First-principles data

crystal, symmetry, case, method, result
WPt5, R32, -, vdW-DF-cx, density of states within about 0.2 eV of the Fermi level 0.882 states/eV per atom
Cd-Sc-Zr compound CdSc2Zr, P4/mmm, (001)-plane biaxial strain: +2.25%, r2SCAN, "density of states within about 0.2 eV of the Fermi level 0.929 states/eV per atom; mean Fermi velocity 2.515 10⁵ m/s; mean in-plane stress, positive in tension 1.729 GPa"